Simulation summary

Hf3CoRh2As3 (space group P3m1, #156) by r²SCAN -> volumetric mass density 10.73 g/cm^3, cohesive energy Ec 5.78 eV atom⁻¹